DFT results

Ca$_2$Ag$_4$ZnGa$_3$ in P$\bar{4}$m2, no. 115; DFT (r2SCAN); nearest neighbours (Ag–Ga): 2.54 Å; nearest neighbours (Ag–Zn): 2.63 Å; nearest neighbours (Ca–Ga): 3.26 Å
NiReF$_6$ in R$\bar{3}$, no. 148; r2SCAN+U; nearest neighbours (Re–F): 1.96 Å; nearest neighbours (Ni–F): 2.00 Å